Calculated properties

## ordered Cs₀.₅Rb₀.₅ [P2₁/m, monoclinic]
PBEsol results
unit-cell volume: 385.9 Å³
number of atoms in the cell: 4

## MnP-type AsCr
PBE results
unit-cell volume (8 atoms): 127.1 Å³
volume per atom: 15.88 Å³

## CoRu [R3̄m, rhombohedral]
PBEsol results
remark: not the ground state
unit-cell volume (hexagonal axes, Z = 3): 71.09 Å³

## paraelectric Bi₂O₉SrTa₂ [I4/mmm, tetragonal]
r²SCAN+rVV10 results
unit-cell volume (Z = 2): 371.6 Å³
volume per atom: 13.27 Å³

## CaNi4Sn [Cmmm]
r²SCAN+rVV10 results
unit-cell volume (Z = 2): 179.4 Å³

## LaAl8 [I4/mmm]
r2SCAN results
unit-cell volume (18 atoms): 339.7 Å³
volume per atom: 18.87 Å³

## Fe4O5 [Cmcm]
vdW-DF3-opt2 results
unit-cell volume (36 atoms): 346.3 Å³
volume per atom: 9.620 Å³

## ordered Cd₀.₄Hg₀.₄Zn₀.₂Te [Imm2, orthorhombic]
PBEsol results
unit-cell volume: 663.1 Å³
number of atoms in the cell: 20